Calculations on SrNiPdP2 in I-4m2 with r²SCAN yield a cell volume per atom of 17 Å³ per atom. With HSE, we obtain for a Cu atom occupying a Zn lattice site (site 1 of 2) in La4Zn3Si5 in P-6m2 (1 in 9) a substitution energy E_sub of 0.1 eV.